DFT results

When KBiP2S6 (No. 4) is calculated with r2SCAN + SOC, the ratio of electrical conductivity to relaxation time along the highest-conductivity axis at 900 K without doping is 9.4e-05 ×10¹⁸ per Ω m s, the second-largest eigenvalue of the σ/τ tensor at zero doping and 900 K is 6.9e-05 ×10¹⁸ per Ω m s and the smallest eigenvalue of the σ/τ tensor at zero doping and 900 K is 3.9e-05 ×10¹⁸ per Ω m s.